DFT results

Formula & Theory & Remark & Result \\
\hline
amorphous Hf92Si8 oxide & r²SCAN+rVV10 & a learned potential made the glass; this method failed its lab check; its conductivities tend to be low & Allen-Feldman thermal conductivity at 600 K 0.943 W/m·K \\
amorphous Ta2O5-Lu2O3-HfO2 (37.3 mol% Ta2O5 and 21.4 mol% Lu2O3, balance HfO2) & r²SCAN+rVV10 & a learned potential made the glass; this method failed its lab check; its conductivities tend to be low & Allen-Feldman thermal conductivity at 100 K 0.362 W/m·K; Allen-Feldman thermal conductivity at 150 K 0.489 W/m·K; Allen-Feldman thermal conductivity at 200 K 0.586 W/m·K; Allen-Feldman thermal conductivity at 250 K 0.658 W/m·K; Allen-Feldman thermal conductivity at 400 K 0.779 W/m·K; Allen-Feldman thermal conductivity at 500 K 0.817 W/m·K \\